First-principles data

Q: What does Meep, on r²SCAN with the gap of HSE06 give for orthorhombic O20 Sn7 Ti3 [Cmmm, orthorhombic] (gap: HSE06, wavelength: 234, period: 94, width: 28, height: 142)?
A: The wire-grid polarisation extinction ratio for 234 nm light is 15.9 dB and the transmittance of the wire-grid polariser at a wavelength of 234 nm is 54 %.

Experiment gives BiOBr (P4/nmm) a formation enthalpy of -297 kJ/mol.
Q: What does optB86b-vdW give for tetragonal BiOBr [P4/nmm]?
A: The formation energy is -1.24 eV atom⁻¹.

Task: estimate the r²SCAN+rVV10 result for P63/mmc Co(0001) on F-43m InP(110) (remark: this method failed a lab check: work of separation).
Answer: work per unit area to separate the interface into two free surfaces 2.06 J m⁻²

Q: What does r²SCAN+rVV10 give for Rb3HgCl5 [I4/mcm]?
A: The formation energy is -1.82 eV atom⁻¹.

Task: estimate the r2SCAN result for monoclinic Mg2 N3 Ta1 [C2/m, monoclinic].
Answer: E_hull 0.0 meV atom⁻¹, cohesive energy 5.61 eV atom⁻¹, ρ_calc 7.23 g/cm³ and spin-orbit-corrected formation energy per atom -1.321 eV atom⁻¹

Task: estimate the TM result for ScNbP2 [R-3m] (on the lattice of ScZrP2).
Answer: electronic density of states near the Fermi level (within about 0.2 eV) 0.424 states/eV per atom and average v_F 4.485 10⁵ m/s

Q: What does r²SCAN+U give for ZnCr2(SeO3)4 [Pc]?
A: The electric field gradient (EFG) V_zz at zinc nuclei is 4.09 ×10²¹ V/m², the Zn quadrupolar asymmetry parameter η_Q is 0.47, the Zn NQCC (absolute value) is 12.1 MHz and the position of the highest-frequency peak in the zinc NQR spectrum is 3.48 MHz.

Task: estimate the r2SCAN result for tetragonal Ga1 Ni2 Zn1 [P4/mmm, tetragonal].
Answer: number of 4p electrons per gallium atom in filled states 2.6 and centroid of the occupied Ga 4p PDOS (E_F = 0) -4.67 eV